- Ga5Mg2Zn [#55]: r²SCAN shear modulus 18.8 GPa, Young's modulus 51.1 GPa, Poisson ratio 0.36, density 5.55 g/cm³, hydrostatic bulk modulus 60.6 GPa, universal anisotropy index 0.41
- CuO4P [#14]: HSE06 theoretical least direct gap 1.82 eV, theoretical band gap with spin-orbit coupling 1.66 eV
- Ca2MnO6Sb [#2]: r²SCAN+U shifted to the HSE06 gap refractive index at 589 nm (at 43° from a) 2.05, refractive index at 589 nm (at 47° from a) 2.13, refractive index at 589 nm (at 45° from c) 2.14
- Si20Mg7.3P7.3O65.5 glass: r²SCAN+rVV10 (remark: a learned potential made the glass) harmonic heat capacity (500 K) 0.982 J/(g K), harmonic heat capacity (600 K) 1.04 J/(g K)
- AtEuHO [#62]: r²SCAN sizes of spin moments (with spin-orbit coupling, Eu) 6.71 μB, net spin moment (with spin-orbit coupling) 6.98 μB per formula unit
- AgO3Rb3 [#2]: r²SCAN shifted to the HSE06 gap refractive index at long wavelengths 1.96, electronic permittivity 3.84, refractive index at 589 nm 2.09, birefringence at long wavelengths 0.432, birefringence at 589 nm 0.614, Abbe number 6.9
- CoNi2Zn [#47]: r²SCAN net moment 0.70 μB per atom
- BaBr6LiSc [#163]: r²SCAN+rVV10 field gradient's asymmetry (Sc) 0.00, quadrupole coupling size (Sc) 1.12 MHz, highest NQR line (Sc) 0.240 MHz, field gradient Vzz (Br) 11.6 ×10²¹ V/m², field gradient's asymmetry (Br) 0.52, quadrupole coupling size (Br) 86.3 MHz